DFT results

compound & space group & system & theory & remark & result \\
\hline
SrGeOSe$_{2}$ & P2$_{1}$2$_{1}$2$_{1}$, no. 19 & - & DFT (r2SCAN) & - & centroid of the Sr-projected phonon DOS 102 cm^-1; centroid of the Ge-projected phonon DOS 251 cm^-1; centroid of the O-projected phonon DOS 467 cm^-1; centroid of the Se-projected phonon DOS 129 cm^-1 \\
cesium nickel plutonium oxide (Cs$_{2}$NiPu$_{3}$O$_{12}$) & R-3m, no. 166 & - & r2SCAN shifted to the HSE06 gap & - & index of refraction at 589 nm for light polarized perpendicular to the c-axis 2.65; refractive index along the c axis at 589 nm 2.43 \\
titanium oxybromide (TiOBr) & Pmmn, no. 59 & - & r2SCAN+U+rVV10 & - & abs(C$_{Q}$) for O 1.18 MHz; highest O NQR frequency 0.342 MHz; EFG tensor eigenvalue V$_{zz}$ for Br -9.69 ×10²¹ V/m²; asymmetry parameter of the electric field gradient at Br 0.20; abs(C$_{Q}$) for Br 72.3 MHz; highest Br NQR frequency 36.4 MHz \\
chalcopyrite-type zinc germanium phosphide & - & - & DFT (r2SCAN) & - & abs(C$_{Q}$) for Ge 0.106 MHz; highest Ge NQR frequency 0.018 MHz; EFG tensor eigenvalue V$_{zz}$ for P -7.42 ×10²¹ V/m²; asymmetry parameter of the electric field gradient at P 0.79 \\
silver palladium fluoride (AgPd$_{2}$F$_{5}$) & C2/m, no. 12 & - & DFT (r2SCAN) & - & formation energy relative to the convex hull 56 meV atom⁻¹; E$_{coh}$ per atom 3.24 eV/atom; theoretical density 6.03 g/cm³ \\
Sc4CuC2Sb & P-6m2 & - & DFT (r2SCAN) & - & interband ε$_{2}$ at 0.5 eV 34; interband ε$_{2}$ at 0.75 eV 27; interband ε$_{2}$ at 1 eV 18; interband ε$_{2}$ at 1.25 eV 17; interband ε$_{2}$ at 1.5 eV 12; interband ε$_{2}$ at 2 eV 15 \\
CaCd2As2 & P-3m1 & - & DFT (r2SCAN) & - & square root of the c-axis mean-square displacement (MSD) of Ca at 298 K 0.108 Å; square root of the mean-square displacement (MSD) of Ca along an axis normal to c at 298 K 0.111 Å; square root of the c-axis mean-square displacement (MSD) of Cd at 298 K 0.120 Å; square root of the mean-square displacement (MSD) of Cd along an axis normal to c at 298 K 0.109 Å; square root of the c-axis mean-square displacement (MSD) of As at 298 K 0.101 Å; square root of the mean-square displacement (MSD) of As along an axis normal to c at 298 K 0.096 Å \\
CaMgP2Se6 & R3 & - & HSE06+D3 & - & theoretical energy band gap 3.16 eV \\
RbVBr3 & - & (10-10) film, about 13 Å thick & DFT (LDA) & - & net magnetization 0.58 μB per atom \\
TlAs2O6 & P-31m & at 300 K & DFT (r2SCAN) & - & cutoff frequency for 50% of the phonon heat transport in 100 nm grains 147 cm^-1; cutoff frequency for 90% of the phonon heat transport in 100 nm grains 357 cm^-1 \\
strontium scandium fluoride (SrSc$_{2}$F$_{8}$) & C2/m, no. 12 & small hole polaron & DFT (r2SCAN) & - & E$_{ST}$ 1.87 eV; trap level above the valence band edge 4.32 eV; lattice deformation energy 2.45 eV \\
TaSe$_{3}$ (001)/Ag$_{2}$SeO$_{4}$ (011) & - & - & r2SCAN+rVV10 & this method failed a lab check: work of separation & W$_{sep}$ 0.49 J/m² \\